SrTc2O8 (R-3), at 300 K by r2SCAN → isochoric heat capacity 1.89 MJ/(m³ K)
LaP5O14 (P21/c), at 300 K by r2SCAN → isochoric heat capacity 1.94 MJ/(m³ K)
triclinic zinc disulfate (P-1), temp. 300 K by r2SCAN → isochoric heat capacity 2.01 MJ/(m³ K)
rhombohedral SrMg3(CO3)4 (R32), temp. 300 K by r2SCAN → isochoric heat capacity 2.43 MJ/(m³ K)
K2B12H12 (Fm-3), at 600 K by r2SCAN → isochoric heat capacity 2.46 MJ/(m³ K)
GaTiF6 (P-1), at 600 K by r2SCAN+U → isochoric heat capacity 3.14 MJ/(m³ K)